Simulation summary

| Compound | Space group | Theory | Result |
|---|---|---|---|
| cubic PbVO3 | - | r²SCAN | unit-cell volume (Z = 1) 58.15 Å³ |
| nickel aluminum carbide Ni9Al3C | P4/mmm, No. 123 | PBE | unit-cell volume (13 atoms) 144.9 Å³ |
| Ba-Sr-Mg-In compound BaSr2Mg2In2 | R-3m, No. 166 | PBEsol | unit-cell volume (hexagonal axes) 721.6 Å³; number of atoms in the cell 21; volume per atom 34.36 Å³ |
| Ti3Cr2N5 | C2/m | PBEsol | unit-cell volume 179.7 Å³; number of atoms in the cell 20; volume per atom 8.983 Å³ |